First-principles data

We ran r2SCAN+rVV10 on tetragonal AlInAs2 (100) [zincblende (110)] on cubic CdSe (110) (remark: not checked against measurements) and found that its valence offset (film less substrate) is 0.70 eV and its conduction offset (film less substrate) is 0.91 eV.
When TeAt3 (C2/m) is calculated with HSE, the calculated band gap is 1.41 eV.
When KMn2InCl8 (C2/m, #12) is calculated with r2SCAN+U+rVV10, the electron mass (along b) is 0.69 m_e, the electron mass (normal to the bc plane) is 0.72 m_e and the electron mass (along c) is 0.87 m_e.
We ran r²SCAN on α-SnS (uniaxially strained by -1% along [001]) and found that its energy relative to the unstrained cell is 0.119 meV/atom and its uniaxial stress, positive in tension is -0.160 GPa.
When Pb2Ge2S3Se (R-3m, #166) is calculated with HSE, the calculated smallest direct gap is 0.461 eV.
We ran r2SCAN+rVV10 with HSE06 band edges on tetragonal ZnGeP2 (110) on γ-Sr2GeSe4 (100) and found that its valence offset (film less substrate) is 1.07 eV and its conduction offset (film less substrate) is 0.31 eV.
We ran HSE06 on a learned potential's paths on Al migration by the vacancy mechanism in Al4Sb3As (P-43m) (charge: 3, path: the easiest) and found that its migration barrier is 1.77 eV.
We ran DFT-LDA on SrZnGa2Sn (Imm2, #44) and found that its formation energy is -0.41 eV per atom.